compound & theory & average altermagnetic spin splitting (HSE06) [eV] \\
\hline
perovskite CrInO3 & HSE06 & 0.023 \\